Computed values

[r²SCAN+rVV10 shifted to the HSE06 gap] TlSbSe2 (P2_1/m, monoclinic): calculated E_onset − Eg = 0.08 eV, threshold energy for direct absorption of 10 per micrometer = 1.68 eV, direct absorption coefficient at 589 nm = 24 per μm, ideal solar cell efficiency for a 0.5 μm thick absorber with direct absorption only = 28.1 %